At the LAK level, WCoGe [Pnma] shows a density of states within about 0.4 eV of the Fermi level of 0.617 states/eV per atom. At the OFR2 level, Be incorporated on the Al sublattice (6-fold site) in trigonal Al3Cu2 [#164] (1 out of 18) shows a density of states within about 0.4 eV of the Fermi level of 0.251 states/eV per atom. According to LDA, tetragonal Ca2GaIr2Si [#99] has a density of states within about 0.4 eV of the Fermi level of 0.433 states/eV per atom. According to LDA, YIr6Ge3Si [P-6m2] has a density of states within about 0.4 eV of the Fermi level of 0.373 states/eV per atom. At the HISS level, a neutral La vacancy defect (6-fold site) in tetragonal CuLa3N3 [#123] (supercell size: 28 atoms) shows a density of states within about 0.4 eV of the Fermi level of 0.127 states/eV per atom. According to r²SCAN+rVV10, Mn incorporated on the Cu sublattice in orthorhombic AuCuZn2 [#59] (1 out of 8) has a density of states within about 0.4 eV of the Fermi level of 0.279 states/eV per atom, a spin polarisation near the Fermi level of -4.44 %, a net spin moment of the cell of 3.951 μB and a largest spin moment on one atom of 4.073 μB. At the HSE06 level, tetragonal BCoRh2Sc [#123] shows a density of states within about 0.4 eV of the Fermi level of 0.286 states/eV per atom, a spin polarisation near the Fermi level of -23.32 % and a largest spin moment on one atom of 1.766 μB. According to BEEF-vdW, orthorhombic Al3Cd4GaY4 [#44] has a density of states within about 0.4 eV of the Fermi level of 0.602 states/eV per atom. At the r²SCAN+rVV10 level, Mn2Ga2S5 [P63/mmc] (on the lattice of Co2Ga2S5) shows a density of states within about 0.4 eV of the Fermi level of 0.133 states/eV per atom, a spin polarisation near the Fermi level of 27.07 % and a largest spin moment on one atom of 4.337 μB. According to HSEsol, Zn incorporated on the Ga sublattice in trigonal CGaNSc3 [#164] (1 out of 6) has a density of states within about 0.4 eV of the Fermi level of 0.402 states/eV per atom. At the r²SCAN+rVV10 level, U2Co2In [P4/mbm] shows a density of states within about 0.4 eV of the Fermi level of 1.829 states/eV per atom. According to PBEsol, rhombohedral N8TaY3Zr3 [#166] has a density of states within about 0.4 eV of the Fermi level of 0.156 states/eV per atom. At the OFR2 level, orthorhombic NbPt2Te8W [#25] shows a density of states within about 0.4 eV of the Fermi level of 0.489 states/eV per atom. At the vdW-DF-cx level, tetragonal Ge6HfTi8V [#121] shows a density of states within about 0.4 eV of the Fermi level of 0.889 states/eV per atom. At the HSE06 level, Sn incorporated on the As sublattice (site 1 of 2) in orthorhombic As3In5N2 [#44] (1 out of 9) shows a density of states within about 0.4 eV of the Fermi level of 0.068 states/eV per atom. At the LDA level, Pd incorporated on the Co sublattice (site 1 of 3) in trigonal Co4NbW [#164] (1 out of 24) shows a density of states within about 0.4 eV of the Fermi level of 1.494 states/eV per atom. At the HSE06 level, tetragonal SSeSi [#127] shows a density of states within about 0.4 eV of the Fermi level of 0.117 states/eV per atom. At the r²SCAN level, orthorhombic ordered Ta2.5Nb2.5Mn [#25] (Pmm2-type order, 34% pairs of dissimilar atoms) shows a density of states within about 0.4 eV of the Fermi level of 0.981 states/eV per atom and an energy relative to the Pmmm order of -2.887 meV/atom. At the PBEsol level, Zn incorporated on the Al sublattice (next to 4 N) in hexagonal Al3AsN2 [#186] (1 out of 24) shows a density of states within about 0.4 eV of the Fermi level of 0.138 states/eV per atom. According to TM, In incorporated on the Mn sublattice in Cu3Au-type MnNi3 (1 out of 8) has a density of states within about 0.4 eV of the Fermi level of 0.899 states/eV per atom, a spin polarisation near the Fermi level of -2.49 %, a net spin moment of the cell of 37.5 μB and a largest spin moment on one atom of 3.387 μB. At the HISS level, Co incorporated on the Ru sublattice (site 4 of 7) in trigonal Ir5Ru7 [#156] (with 14.3% cobalt) (remark: doubtful: the cell isn't fully relaxed) shows a density of states within about 0.4 eV of the Fermi level of 0.598 states/eV per atom, a spin polarisation near the Fermi level of -2.59 %, a net spin moment of the cell of 4.577 μB and a largest spin moment on one atom of 2.429 μB. At the PBEsol level, orthorhombic Ca2Pd2Si [#43] shows a density of states within about 0.4 eV of the Fermi level of 0.415 states/eV per atom.